NbRhIr2 [P4/mmm] by r2SCAN → cell volume (4 atoms) 58.79 Å³